DFT results

## L12 Mn3Ge
TM results
conventional cell volume: 46.89 Å³
number of formula units Z: 1

## ordered Zr0.5Ti0.5NiGe2 (space group P4mm)
PBEsol results
conventional cell volume: 120.0 Å³
number of atoms in the cell: 8
volume per atom: 15.00 Å³

## ordered MgS0.2Te0.8 (space group R3m)
PET-MAD-S 1.6 (machine-learned potential) results
conventional cell volume (hexagonal axes): 938.5 Å³
number of atoms in the cell: 30

## NbAl8 (space group I4/mmm)
LDA+SOC results
conventional cell volume (18 atoms): 283.8 Å³

## AgPb2Zn2GaW2O12 (space group I41/acd)
r²SCAN+U results
conventional cell volume: 2101 Å³
number of atoms in the cell: 160

## C17H22B10 (space group P-1)
r²SCAN+D3(BJ) results
conventional cell volume (98 atoms): 885.6 Å³

## scandium oxide (space group C2/m)
LDA results
conventional cell volume: 230.3 Å³
number of atoms in the cell: 20

## Ag3 Mn2 Pd3 (space group I4mm)
PBE results
conventional cell volume (Z = 2): 257.3 Å³

## Cs2 F6 Hg1 Ti1 (space group Fm-3m)
r²SCAN+U results
conventional cell volume (Z = 4): 890.4 Å³

## Nb3Te (space group Pm-3n)
r²SCAN results
conventional cell volume: 146.3 Å³
number of formula units Z: 2
volume per atom: 18.29 Å³

## Nb1 O6 Sn1 Ta1 (space group Cm)
r²SCAN results
conventional cell volume (Z = 2): 266.2 Å³

## B2 HfRu (space group Pm-3m)
SevenNet-l3i5 (machine-learned potential) results
conventional cell volume: 34.20 Å³
number of formula units Z: 1